crystal & space group & method & remark & HSE06 frequency of the most intense IR mode [cm^-1] \\
\hline
KAg$_2$SbS$_4$ & I-42m, #121 & HSE06 & relaxed again to a c axis 8% longer than its try's, with a line 90% as strong at 215 cm⁻¹ & 383 \\